Calculations on electrons in Cu2ZnSiSe2S2 in Fmm2 with HSE06 + SOC yield a maximum power factor divided by relaxation time at 300 K with a Seebeck coefficient magnitude of at least 100 μV/K of 1.8 ×10¹⁰ W/(m K² s) and a maximum power factor divided by relaxation time at 600 K with a Seebeck coefficient magnitude of at least 100 μV/K of 6.1 ×10¹⁰ W/(m K² s).
Calculations on ZnInGaTeS3 in P1 with r2SCAN+rVV10 yield a d_NN(Ga–S) of 2.29 angstrom, a d_NN(Zn–S) of 2.33 angstrom, a d_NN(In–S) of 2.48 angstrom and a d_NN(Ga–Te) of 2.59 angstrom.
Calculations on MgZnIn2 in R-3m with DFT-HSE06 yield a computed E_gap of 0.0 eV.
Calculations on Li2HgI4 in I-42m with r2SCAN shifted to the HSE06 gap + SOC yield a n(E ⊥ c) at 589 nm of 2.21 and a refractive index at 589 nm for light polarized along c of 2.16.
With r2SCAN+rVV10, we obtain for LiGeCl3 in R3m a volume of 25 Å³ per atom.
Calculations on GeSi5 in I-4m2 (ε_[110] = -2%, uniaxial) with DFT-r2SCAN yield a lowest zone-centre optic mode frequency (negative when imaginary) of 122.6 cm-1, an orientation-averaged phonon thermal conductivity at 300 K of 69.53 W/(m K), a lattice thermal conductivity perpendicular to the c axis at 300 K of 75.99 W/(m K) and a Tr(κ_L)/3 at 300 K with zero isotopic mass variance of 77.40 W/(m K).
Calculations on Na4P2Se6 in C2/m with r2SCAN + SOC yield a VB spin splitting of 0.00 meV, a linear spin-splitting coefficient for holes of 0.00 eV Å, a SOC-induced conduction-band spin splitting of 0.00 meV and a linear spin-splitting coefficient of the conduction band of 0.00 eV Å.
With DFT-r2SCAN, we obtain for FePS in P21/c (300 K) a phonon thermal conductivity in the a direction inside one 100 nm grain of 32 W/(m K), a single-grain lattice thermal conductivity κ_l (b axis, 100 nm grain) of 35 W/(m K) and a lattice contribution to the thermal conductivity along c within one grain of size 100 nm of 35 W/(m K).
With r2SCAN with HSE06 band edges, we obtain for a Sr vacancy defect in cubic double perovskite Sr2AlNbO6 (remark: further charges may be stable) a trap level E_t − E_v (-/2+) of 0.25 eV, a trap depth E_c − E_t (-/2+) of 4.27 eV, a trap level E_t − E_v (2-/-) of 0.49 eV and a trap depth E_c − E_t (2-/-) of 4.02 eV.
With r2SCAN with HSE06 band edges, we obtain for C incorporated on the N sublattice in Ba3Ca2Si2N6 in C2/c (Wyckoff position 8f (0.21, 0.09, 0.45)) a no. of unpaired e⁻ (charge +1) of 0.00, a no. of unpaired e⁻ (charge 0) of 1 and a no. of unpaired e⁻ (charge -1) of 0.00.
With r2SCANh, we obtain for Mg16SbS15 in Fmm2 (remark: the magnetic order is undecided) a largest site-resolved magnetic moment of 0.27 μ_B, a net magnetization of 0.02 T and an energy of the lowest non-ferromagnetic order relative to the ferromagnetic state of 0.0 meV per magnetic atom.
With r2SCAN + SOC, we obtain for Ti2Fe2Rh2InGa in P-4m2 a m_orb(Fe) for M ∥ c of 0.050 μ_B and an orbital moment μ_L of Rh for spins parallel to the a axis of 0.004 μ_B.